Calculated properties

AlB2P2As [I-4m2, No. 119], under biaxial strain of +3% in the (100) plane
functional: DFT (PBEsol)
lowest zone-center optical phonon frequency (negative if imaginary): 147.9 cm-1
κ_l,avg (300 K): 88.94 W m⁻¹ K⁻¹
lattice thermal conductivity perpendicular to the c axis at room temperature: 105.7 W m⁻¹ K⁻¹
mean κ_lat of the monoisotopic crystal at room temperature: 90.66 W m⁻¹ K⁻¹

SrAg10Ga2 [Fmmm, No. 69]
functional: DFT (r2SCAN)
ħω_p (intraband, unscreened): 5.46 eV
minimum unscreened plasma energy over polarizations: 4.84 eV
energy of the lowest-lying plasmon: 7.30 eV
−ε′/ε″ (633 nm): 1.8
solar energy absorption of an opaque layer: 21 %
luminous transmittance T_lum for a 10 nm thin film: 35 %